First-principles data

r²SCAN run on orthorhombic Nb₃V₃Sb₂ in Pmm2 finished: states at Fermi level with spin-orbit coupling = 0.37 per eV per atom
r²SCAN run on tetragonal YRuSn₃ in I4mm finished: states at Fermi level with spin-orbit coupling = 0.37 per eV per atom
r²SCAN+rVV10 run on trigonal Sr₃Cu₂Zn₂Bi₄ in P3̄m1 finished: states at Fermi level with spin-orbit coupling = 0.01 per eV per atom
r²SCAN run on Cr2IrC in P63/mmc finished: states at Fermi level with spin-orbit coupling = 0.66 per eV per atom, cohesive energy with spin-orbit coupling = 5.31 eV/atom
r²SCAN run on monoclinic LiPb₂PdO₆ in P2₁/c finished: states at Fermi level with spin-orbit coupling = 0.28 per eV per atom
r²SCAN run on Mg3Pt12Ge in P4/mmm finished: states at Fermi level with spin-orbit coupling = 0.86 per eV per atom
r²SCAN run on hexagonal Ca₂Pt₇Al₁₂ in P6̄ finished: states at Fermi level with spin-orbit coupling = 0.33 per eV per atom, cohesive energy with spin-orbit coupling = 4.97 eV/atom
r²SCAN+rVV10 run on monoclinic YCI in C2/m finished: states at Fermi level with spin-orbit coupling = 0.33 per eV per atom
r²SCAN run on tetragonal TaMn₂Pd₉ in P4/mmm finished: states at Fermi level with spin-orbit coupling = 0.51 per eV per atom
r²SCAN run on orthorhombic UMn₅P₃ in Pnma finished: states at Fermi level with spin-orbit coupling = 0.52 per eV per atom
r²SCAN run on orthorhombic Zr₂Pt₃Al₅ in Cmc2₁ finished: states at Fermi level with spin-orbit coupling = 0.39 per eV per atom, cohesive energy with spin-orbit coupling = 5.50 eV/atom
r²SCAN run on tetragonal Ir₂ZnGe in P4/mmm finished: states at Fermi level with spin-orbit coupling = 0.30 per eV per atom
r²SCAN run on orthorhombic YRh₂Pt₃ in Cmmm finished: states at Fermi level with spin-orbit coupling = 0.67 per eV per atom, cohesive energy with spin-orbit coupling = 5.62 eV/atom
r²SCAN run on orthorhombic Ag₄TeSe in Amm2 finished: states at Fermi level with spin-orbit coupling = 0.008 per eV per atom
r²SCAN run on orthorhombic Mg₂Pd₈Sb in Immm finished: states at Fermi level with spin-orbit coupling = 0.33 per eV per atom
r²SCAN run on Mg3WRh4 in I4/mmm finished: states at Fermi level with spin-orbit coupling = 0.23 per eV per atom, cohesive energy with spin-orbit coupling = 4.68 eV/atom